Simulation summary

We ran r2SCAN+rVV10 on monoclinic RbBiSF$_{2}$ [C2/m] and found that its density is 5.46 g/cm³ and its cohesive energy is 3.65 eV/atom.

When tetragonal NaBiSn$_{2}$O$_{6}$ [P4mm] (pressurized to 4.5 GPa) is calculated with GLLB-SC, the mean electron mass is 0.35 electron masses.

We ran r2SCAN+rVV10 on the (0001) face of trigonal CsYZn$_{2}$Se$_{4}$ [P$\bar{3}$m1] and found that its surface energy is 0.52 J/m².

We ran the learned potential PET-OMATPES, at its own relaxed structure and not DFT's on rhombohedral UTaO$_{4}$ [R$\bar{3}$m] and found that its volume in a learned potential, at its own relaxed structure is 11.88 Å³ per atom, its formation energy in a learned potential, at its own relaxed structures is -3.108 eV per atom and its energy above rivals in a learned potential, at its own relaxed structures is 167 meV per atom.

We ran DFT-r2SCAN on Rb3TlF6 [P21/c] and found that its density is 4.62 g/cm³, its energy above competing phases is 8 meV/atom and its cohesive energy is 3.61 eV/atom.

We ran DFT-r2SCAN on cubic TiNiSb [F$\bar{4}$3m] and found that its largest atomic moment is 0.45 μB, its magnetisation is 0.00 T, its size of the spin polarisation at Fermi level is 0.0 % and its lead of parallel spins over the best other order is -9 meV per magnetic atom.

We ran vdW-DF3-opt2 on orthorhombic RuAsP [Pmn2$_{1}$] and found that its volume is 15.7 Å³ per atom.

When VWC2 [P63/mmc] is calculated with DFT-PBE, the density is 10.92 g/cm³, the energy above competing phases is 36 meV/atom, the cohesive energy is 7.67 eV/atom and the states at Fermi level is 0.23 per eV per atom.

We ran r2SCAN+U on hexagonal Li$_{2}$CoGaO$_{4}$ [P6$_{3}$mc] and found that its volume is 8.7 Å³ per atom.

We ran DFT-PBE on the (11$\bar{2}$0) face of hexagonal titanium arsenide (TiAs) [P6$_{3}$/mmc] (3.7-Å-thick slab) and found that its work function is 4.81 eV.

We ran DFT-r2SCAN on Tl3GaF6 [Fm-3m] (remark: without LO-TO splitting) and found that its top optical phonon is 547 cm⁻¹.

We ran VASP (PBEsol) on aluminum-doped germanium grown at 850 °C with a dopant concentration of 10^20.07 cm⁻³ (remark: in holes, at the solubility limit) and found that its log10 of the doping limit per cm³ is 20.77.

We ran r2SCAN+rVV10 on triclinic Hg$_{3}$O [P$\bar{1}$] (treated as non-magnetic) and found that its volume is 19.9 Å³ per atom.

We ran DFT-r2SCAN on orthorhombic Ba$_{4}$Pt$_{3}$Si [Amm2] and found that its energy of formation is -0.78 eV per atom.

When trigonal TiNbCCl$_{2}$ [P3m1] (wavelength: 633, thickness: 10) is calculated with DFT-PBEsol, the chroma C* is 6, the share of sunlight that a flat surface absorbs is 55 %, the share of daylight that a film 10 nm thick passes is 52 % and the width of the hyperbolic range of photon energy is 1.13 eV.

We ran DD-r2SCANH with spin-orbit coupling on orthorhombic Ge$_{3}$SeS$_{2}$ [Pnma] and found that its excess of the least direct gap over the band gap by DD-r2SCANH is 0.00 eV.

When hexagonal cadmium selenide (CdSe) [P6$_{3}$/mmc] is calculated with DFT-PBE, the energy relative to the wurtzite structure is 176.3 meV/atom.

We ran DFT-r2SCAN on orthorhombic Na$_{2}$LiAuS$_{2}$ [Ibam] and found that its net moment is 0.00 μB per atom.

We ran DFT-PBEsol on tetragonal TiHfCN [P4/mmm] and found that its volume is 10.8 Å³ per atom.

When Ag2Au4S3 [Pnn2] is calculated with r2SCAN+rVV10, the energy of formation is -0.08 eV per atom.

When AlBP2 [R3m] (-1.5% biaxial strain in the (11-20) plane, other dimensions held) is calculated with DFT-PBEsol, the mean distance to the nearest neighbour is 2.052 Å, the shortest distance from B to its first shell of neighbours is 1.945 Å and the longest distance from B to its first shell of neighbours is 2.097 Å.

We ran DFT-r2SCAN on orthorhombic Sc$_{5}$NiSi$_{2}$ [Cmcm] and found that its energy of formation is -0.63 eV per atom.

We ran r2SCAN+rVV10 on monoclinic W$_{4}$S$_{7}$Se [Cm] and found that its calculated smallest direct gap is 1.583 eV.

We ran DFT-PBEsol on rhombohedral ScInN$_{2}$ [R3m] and found that its mean electron mass is 0.20 electron masses.